We ran r2SCAN meta-GGA on monoclinic ZnCaGe2O6 (space group C2/c) (evaluated at temperature T = 300 K) and found that its lattice thermal conductivity is 6.0 W/(m K), its isotopically pure lattice thermal conductivity is 6.1 W/(m K), its lattice thermal conductivity in 100 nm grains is 4.0 W/(m K), its lattice thermal diffusivity is 2.6 mm²/s, its isochoric heat capacity is 2.31 MJ/(m³ K) and its heat capacity weighted anharmonic linewidth percent of frequency is 2.0.